Crystal  Symmetry  Case  Theory  Remark  Carbon adsorption energy calculated with the RPBE functional [eV]
InGa2Sb3  Cc  (010) face  RPBE  relaxed again to a volume 9% larger than its try's  4.64